Simulation summary

Compound  Symmetry  System  Method  Result
Y2B5 (yttrium boride)  P2_1/c  (010)-oriented surface, terminated by 2 Y over B  r2SCAN meta-GGA  outer atoms move out from slab middle (Y) -0.10 Å
TiSn2O6  P42/mnm  (100) surface, ending in 3 O over TiSn2  r2SCAN meta-GGA  outer atoms move out from slab middle (O) 0.08 Å
Sr2Cu3  Cmcm  (001) surface, ending in Sr2Cu3 over Sr2Cu3  r2SCAN meta-GGA  outer atoms move out from slab middle (Cu) -0.17 Å
Ba5O21Si8  C2/c  (100)-oriented surface, terminated by O over Ba  r2SCAN meta-GGA  outer atoms move out from slab middle (O) -0.08 Å
Sr2ZnAsN  P21/m  (001) surface, ending in Sr over As  r2SCAN meta-GGA  outer atoms move out from slab middle (Sr) -0.14 Å
Cs2MoS4  Pnma  (100) surface, ending in CsS over CsS2  r2SCAN+rVV10  outer atoms move out from slab middle (S) -0.01 Å; outer atoms move out from slab middle (Cs) -0.09 Å
Ir3Ge (iridium germanide)  I4/mcm  (110)-oriented surface, terminated by half a plane of Ir2Ge2 over Ir  r2SCAN meta-GGA  outer atoms move out from slab middle (Ir) -0.28 Å; outer atoms move out from slab middle (Ge) -0.21 Å
α-iron(III) fluoride  -  (10-14)-oriented surface, terminated by F over FeF  r2SCAN+U  outer atoms move out from slab middle (F) -0.12 Å
LiIO4 (lithium periodate)  P2_1/c  (10-1)-oriented surface, terminated by half a plane of O over half a plane of O, O, O, I, 2 Li, I, O, O, 2 O, 2 O and O  r2SCAN meta-GGA  outer atoms move out from slab middle (O) 0.11 Å
MnFeGe  Pmmn  (100) surface, ending in MnFeGe over MnFeGe  r2SCAN meta-GGA  outer atoms move out from slab middle (Mn) -0.19 Å; outer atoms move out from slab middle (Fe) -0.14 Å; outer atoms move out from slab middle (Ge) 0.14 Å
NpCu4Al8  I4/mmm  (110) surface, ending in half a plane of Cu over 2 Al  r2SCAN meta-GGA  outer atoms move out from slab middle (Cu) -0.48 Å
SmOs4B4 (samarium osmium boride)  P4_2/n  (001)-oriented surface, terminated by Os2B2 over Sm  r2SCAN meta-GGA  outer atoms move out from slab middle (B) -0.16 Å; outer atoms move out from slab middle (Os) -0.16 Å
C6H4CuN5  P-1  (122)-oriented surface, terminated by CuN over N  r2SCAN+rVV10  outer atoms move out from slab middle (N) -0.13 Å; outer atoms move out from slab middle (Cu) -0.66 Å
LaAu  Pnma  (100) surface, ending in Au over La  r2SCAN meta-GGA  outer atoms move out from slab middle (Au) -0.30 Å
cuprostibite (dicopper antimonide)  -  (100)-oriented surface, terminated by Cu2Sb over Cu2Sb  r2SCAN meta-GGA  outer atoms move out from slab middle (Cu) -0.22 Å; outer atoms move out from slab middle (Sb) 0.10 Å
ZrNi2Al5  I4/mmm  (114) surface, ending in 2 Al over Ni  r2SCAN meta-GGA  outer atoms move out from slab middle (Al) 0.06 Å
AsCu3F12  Im-3m  (100)-oriented surface, terminated by half a plane of F over F  r2SCAN meta-GGA  outer atoms move out from slab middle (F) -0.11 Å
BaYF5 (barium yttrium fluoride)  C2/c  (001)-oriented surface, terminated by F over F and BaYF  r2SCAN meta-GGA  outer atoms move out from slab middle (F) -0.20 Å
SrRuTaO6 (strontium ruthenium tantalum oxide)  P312  (11-22)-oriented surface, terminated by O over SrRuTaO4  r2SCAN meta-GGA  outer atoms move out from slab middle (O) 0.33 Å
β-RuP4  P-1  (111) surface, ending in P over P and Ru  r2SCAN meta-GGA  outer atoms move out from slab middle (P) 0.03 Å
intermetallic TaW3  Cmcm  (110)-oriented surface, terminated by TaW over 2 W  r2SCAN meta-GGA  outer atoms move out from slab middle (W) -0.19 Å; outer atoms move out from slab middle (Ta) -0.10 Å
beta-manganese tetraborate  -  (010)-oriented surface, terminated by O over 2 B, Mn, 4 O and 2 O  r2SCAN+U  outer atoms move out from slab middle (O) -0.18 Å
ScNiB4 (scandium nickel boride)  Pbam  (100)-oriented surface, terminated by B over ScNiB2  r2SCAN meta-GGA  outer atoms move out from slab middle (B) -0.28 Å
CuTi2S4  R-3m  (01-12) surface, ending in S over S and Cu  r2SCAN meta-GGA  outer atoms move out from slab middle (S) 0.25 Å
Ag2FeGeSe4  Pmn21  (110) surface, ending in Fe over Se  r2SCAN meta-GGA  outer atoms move out from slab middle (Fe) -0.93 Å
MgNiSnO4  Imma  (101) surface, ending in half a plane of Ni over Mg  r2SCAN+U  outer atoms move out from slab middle (Ni) -0.22 Å
half-Heusler MnPtSn  F-43m  (100)-oriented surface, terminated by half a plane of Pt over MnSn  r2SCAN meta-GGA  outer atoms move out from slab middle (Pt) -0.29 Å
Y6In2C (yttrium indium carbide)  Fm-3m  (111)-oriented surface, terminated by Y3In over C  r2SCAN meta-GGA  outer atoms move out from slab middle (Y) 0.05 Å; outer atoms move out from slab middle (In) -0.15 Å
geikielite (magnesium titanate)  R-3  (01-12)-oriented surface, terminated by O over O and MgTi  r2SCAN meta-GGA  outer atoms move out from slab middle (O) -0.05 Å
CrO  Cccm  (111) surface, ending in O over 2 Cr  r2SCAN+U  outer atoms move out from slab middle (O) -0.09 Å
zinc-blende CdS  F-43m  (110) surface, ending in CdS over CdS  r2SCAN meta-GGA  outer atoms move out from slab middle (Cd) -0.46 Å; outer atoms move out from slab middle (S) 0.15 Å
trirutile iron(II) tantalate  -  (110)-oriented surface, terminated by 2 O over O  r2SCAN+U  outer atoms move out from slab middle (O) -0.04 Å